First-principles data

* rhombohedral KYS$_2$ (space group R-3m), at 6 GPa: PBEsol modulus of rigidity (Hill average) 38.46 GPa, Hill-averaged Young's modulus 98.20 GPa, C11 129.6 GPa, C12 41.93 GPa, C13 51.99 GPa